DFT results

Crystal  Symmetry  Method  Result
Zr₂Ga  P6₃/mmc  PET-OMat-S (machine-learned potential)  unit-cell volume (6 atoms) 120.8 Å³
CuAuZnGeS4  I-4  DFT-r2SCAN  conventional cell volume (16 atoms) 316.8 Å³
ZrGeO4  I41/a  DFT-r2SCAN  unit cell volume 251.5 Å³; number of atoms in the cell 24; volume per atom 10.48 Å³
Sc5Ni2Te  I4/mcm  DFT-r2SCAN  conventional cell volume 636.8 Å³; number of formula units Z 4
AuIn₄  I4₁/a  DFT-PBEsol  cell volume 477.7 Å³; number of atoms in the cell 20
TaW₂CN₂  P3m1  PET-OMat-S (machine-learned potential)  cell volume (Z = 1) 64.10 Å³
SiC  Cm  GFN1-xTB (tight binding)  cell volume 191.2 Å³; number of atoms in the cell 16
Sr₄SnS₅  R3̄m  OFR2  unit cell volume (hexagonal axes) 789.9 Å³; number of formula units Z 3; volume per atom 26.33 Å³